At the DFT (r2SCAN) level, orthorhombic ordered Cs$_{0.5}$Rb$_{0.5}$C in Pnma shows a m$_h$* (∥ b) of 1.9 mₑ, a hole effective mass along a of 4.3 mₑ and a m*$_h$,∥c of 16 mₑ.

At the DFT (r2SCAN) level, AgNp4O12 in P-1 shows an effective density of states in the valence band at 300 K of 7.4e+20 per cm³, a separation of the two highest valence bands in the VBM spin channel of 0.18 eV and an energy offset to the valence-band maximum of the other spin channel of 0.46 eV.

At the hybrid DFT (HSE06) level, rhombohedral Al4 Ir2 Mn1 in R-3m shows a polycrystalline shear wave velocity of 3.077 km/s and a Θ$_D$ (elastic) of 414.2 K.

According to DFT (r2SCAN), rhombohedral Al2 Ba3 Mg7 in R-3m has an avg. Bader charge (Ba) of 0.98 e, an avg. Bader charge (Mg) of 0.29 e and an avg. Bader charge (Al) of -2.48 e.

According to r²SCAN+rVV10, triclinic C$_8$H$_{32}$N$_4$O$_{16}$P$_4$ in P-1 has an O 2p orbital occupancy per atom of 5.0, a barycentre of the filled part of the O 2p band referenced to the valence band edge E$_v$ of -2.47 eV, a N 2p orbital occupancy per atom of 3.7 and a barycentre of the filled part of the N 2p band referenced to the valence band edge E$_v$ of -6.12 eV.

According to r²SCAN shifted to the HSE06 gap, LaAg2BiO2S2 in P4mm has an ordinary-ray index of refraction at a wavelength of 589 nm of 2.90 and a c-axis refractive index at 589 nm of 2.95.

At the DFT (r2SCAN) level, CaCu11Si in P-1 shows a cell length a of 4.743 Å, a b-axis length of 6.369 Å and a c-axis lattice parameter of 6.408 Å.

According to HSE06 + spin-orbit coupling, electrons in CuAlS2 in P-4m2 has a S at carrier concentration 1e+18 cm⁻³ and T = 300 K of -322 uV/K, a S at carrier concentration 1e+19 cm⁻³ and T = 300 K of -144 uV/K and a S at carrier concentration 1e+20 cm⁻³ and T = 300 K of -70 uV/K.